r2SCAN run on Nd3Ni2Sn7 in Cmmm, (151) surface, ending in Ni over NdSn3 finished: outer atoms move out from slab middle (Ni) = -0.65 Å
r2SCAN run on Pt4B3 in C2/c, (110) surface, outermost layer B, subsurface Pt and PtB finished: outer atoms move out from slab middle (B) = -0.41 Å
r2SCAN run on BiCuO2 in C2/m, (111) surface, outermost layer O, subsurface O and Bi2Cu2 finished: outer atoms move out from slab middle (O) = -0.93 Å
r2SCAN run on KCaBe2(BO3)2F in P-31c, (11-20) surface, ending in O over O and O finished: outer atoms move out from slab middle (O) = -0.43 Å
r2SCAN run on Cs2CrO4 in Pnma, (101) surface, outermost layer 2 O, subsurface Cs finished: outer atoms move out from slab middle (O) = -0.16 Å
r2SCAN run on Fe7Co in Immm, (013) surface, ending in half a plane of Fe over Fe, Fe, Fe and Co finished: outer atoms move out from slab middle (Fe) = -0.11 Å
r2SCAN run on YNi4As2 in P42/mnm, (100) surface, ending in half a plane of Y over Ni finished: outer atoms move out from slab middle (Y) = -0.27 Å
r2SCAN run on MgMnRh4Ga2 in P4/mmm, (001) surface, ending in half a plane of MgGa over 2 Rh finished: outer atoms move out from slab middle (Ga) = -0.27 Å, outer atoms move out from slab middle (Mg) = 0.00 Å